DFT results

HfTi2Pt4Sb4 (space group I-42m), (101) surface, ending in half a plane of Sb over Pt by r²SCAN → filled surface states above valence top 0.40 eV, empty surface states below conduction bottom 0.51 eV, tensile surface stress averaged over directions 1.2 N/m
BaO6PbTi2 (space group No. 99), 1 + 1 superlattice by MS2 (remark: doubtful) → theoretical band gap 2.2 eV